Compound & Space group & System & measured & Theory & Result \\
\hline
triclinic In$_{2}$(C$_{2}$O$_{4}$)(SeO$_{3}$)$_{2}$·4H$_{2}$O & P$\bar{1}$ & (001)-oriented surface, O-terminated, with O and H beneath, from the bulk band edges & - & r2SCAN+rVV10 & valence band maximum below the vacuum level 7.0 eV \\
CsC2O2 & C2/m & (100) surface, ending in Cs over 2 O & - & r²SCAN & outward displacement of the outermost Cs atoms relative to the slab centre -0.14 Å \\
orthorhombic CaLa$_{3}$Au$_{2}$ & Pmc2$_{1}$ & - & - & r²SCAN & Fermi-level DOS projected onto Ca 3d orbitals (per eV per Ca atom) 0.67; Fermi-level DOS projected onto La 5d orbitals (per eV per La atom) 1.27; Fermi-level DOS projected onto La 4f orbitals (per eV per La atom) 0.16; Fermi-level DOS projected onto Au 5d orbitals (per eV per Au atom) 0.078 \\
tetragonal MgAs$_{2}$ & I4$_{1}$22 & - & - & HSE06 & calculated bandgap energy 1.5 eV \\
SrNi4In6 & I-42m & - & - & r²SCAN & Sr-site V$_{zz}$ 5.09 ×10²¹ V/m²; (V$_{xx}$ − V$_{yy}$)/V$_{zz}$ at the Sr site 0.00; Sr NQCC (absolute value) 37.5 MHz; position of the highest-frequency peak in the strontium NQR spectrum 6.25 MHz; Ni-site V$_{zz}$ -2.26 ×10²¹ V/m²; (V$_{xx}$ − V$_{yy}$)/V$_{zz}$ at the Ni site 0.45 \\
Pd₃Sc₂Sm & No. 123 & - & - & MACE-MPA-0 (machine-learned potential) & bulk modulus K 88 GPa \\
orthorhombic LaNi$_{2}$Zn & Pmmn & - & - & r²SCAN & La-site V$_{zz}$ -8.22 ×10²¹ V/m²; (V$_{xx}$ − V$_{yy}$)/V$_{zz}$ at the La site 0.10; La NQCC (absolute value) 40.9 MHz; position of the highest-frequency peak in the lanthanum NQR spectrum 8.76 MHz; Ni-site V$_{zz}$ 5.46 ×10²¹ V/m²; (V$_{xx}$ − V$_{yy}$)/V$_{zz}$ at the Ni site 0.24 \\
YMnInS3 & Pnma & - & - & HSE06 & calculated smallest direct band-gap energy E$_{g}$,dir 2.49 eV \\
hexagonal ScZrCd$_{6}$ & P$\bar{6}$m2 & - & - & r²SCAN & average Bader volume of Sc 12.9 Å³; average Bader volume of Zr 17.4 Å³; average Bader volume of Cd 22.9 Å³ \\
orthorhombic CsRbPtS$_{2}$ & Imm2 & - & - & HSE06 & calculated smallest direct band-gap energy E$_{g}$,dir 2.90 eV; calculated fundamental gap including spin–orbit effects 2.39 eV; calculated direct gap E$_{g}$,dir with spin-orbit coupling included 2.87 eV \\
Ru4CuAl5 & P4/mmm & +3% uniaxial strain along [100], other dimensions held & - & TASK & density of electronic states g(E) within roughly 0.2 eV on either side of the Fermi level 0.537 states/eV per atom \\
interface of InAlSb (18.75% In) with InAs, strained to GaSb (001) & - & - & - & HSE06 + SOC & conduction band step from In$_{0.1875}$Al$_{0.8125}$Sb to InAs -1.385 eV; valence band step from InAs to In$_{0.1875}$Al$_{0.8125}$Sb 0.341 eV; calculated bandgap of In$_{0.1875}$Al$_{0.8125}$Sb 1.307 eV; calculated bandgap of InAs 0.263 eV \\
tetragonal ZnGa$_{2}$GeN$_{4}$ & I$\bar{4}$2m & - & - & r²SCAN & Zn RMS displacement per axis at 0 K 0.039 Å; Ga RMS displacement per axis at 0 K 0.035 Å; Ge RMS displacement per axis at 0 K 0.032 Å; N RMS displacement per axis at 0 K 0.048 Å \\
ZnAs2 & P43212 & Hg substituting for Zn, 1 in 16 & undoped ZnAs2 (P21/c): band gap = 0.9 eV (298 K) & HSE06 & calculated widest DOS gap near the Fermi level E$_{F}$ 1.575 eV; calculated energy of the lowest unoccupied state relative to the highest occupied state 1.575 eV \\
orthorhombic TiAlMo$_{5}$ & Fmm2 & at p = 6 GPa & - & HSE12 & calculated bandgap energy 0.0 eV \\
rhombohedral Na$_{4}$MnNp$_{3}$Se$_{8}$ & R$\bar{3}$m & - & - & r2SCAN+rVV10 & volume 25 Å^3/atom \\